Calculated properties

## MgGa₂SnAs₄ [I-42m, no. 121]
r2SCAN results
ρ: 4.81 g/cm^3
E_hull (compound itself excluded from the hull): 23 meV per atom
cohesive energy: 3.18 eV/atom

## MnFe₂TcO₆ [R3, no. 146]
r²SCAN+U results
ρ: 5.62 g/cm^3
E_hull (compound itself excluded from the hull): 22 meV per atom